First-principles data

## V2O5 (Pnma)
r2SCAN+U+rVV10 results
unit cell volume: 340.2 Å³
number of formula units Z: 4
volume per atom: 12.15 Å³

## NaCuO$_2$ (C2/m, #12)
LDA results
unit-cell volume: 86.72 Å³
number of atoms in the cell: 8
volume per atom: 10.84 Å³

## SrNiC$_2$O$_6$ (R$\bar{3}$m, #166)
PBE+U results
unit-cell volume (hexagonal axes, 30 atoms): 354.9 Å³

## NiSb$_2$ (Pnnm, #58)
r²SCAN results
cell volume V (Z = 2): 126.8 Å³
volume per atom: 21.13 Å³

## Co3PtAl4 (Im-3m)
GGA-PBEsol results
cell volume (16 atoms): 194.4 Å³

## MgAuPdZn (F-43m)
rSCAN results
unit-cell volume (Z = 4): 249.7 Å³

## Cd3Sn2Se2Te3 (C2/m)
MACE-MPA-0 (machine-learned potential) results
unit cell volume (Z = 2): 572.2 Å³
volume per atom: 28.61 Å³

## β-cristobalite SiO$_2$ (I$\bar{4}$2d, #122)
non-SCC DFTB (tight binding) results
unit cell volume: 168.9 Å³
number of atoms in the cell: 12

## PbVO(PO4) (P-1)
r2SCAN+U results
cell volume V (Z = 2): 206.4 Å³
volume per atom: 12.90 Å³

## Cd3Hg2Te5 (R3m)
HSE results
unit cell volume (hexagonal axes, 30 atoms): 1060 Å³
volume per atom: 35.34 Å³

## Sc2PBi (P63/mmc)
HSE results
cell volume V (Z = 2): 180.3 Å³

## Rb$_2$LaReN$_4$ (I$\bar{4}$, #82)
GGA-PBEsol results
unit cell volume: 338.1 Å³
number of formula units Z: 2
volume per atom: 21.13 Å³

## SnSi4C3Ge2 (R3m)
SevenNet-l3i5 (machine-learned potential) results
remark: doubtful: it relaxed to a cell whose proportions differ from the given one's by over 8%
volume of the conventional unit cell (hexagonal axes, 30 atoms): 464.8 Å³

## FeAu (P4/mmm)
r²SCAN results
volume of the unit cell: 30.08 Å³
number of formula units Z: 1
volume per atom: 15.04 Å³

## MoAs$_2$ (I4/mmm, #139)
LDA results
conventional cell volume: 93.14 Å³
number of formula units Z: 2

## Lu$_{13}$Ni$_6$ (Im$\bar{3}$, #204)
r²SCAN results
unit-cell volume: 872.9 Å³
number of atoms in the cell: 38